r²SCAN run on monoclinic Fe10Ni7O24 (C2/m) finished: states at Fermi level = 0.237 per eV per atom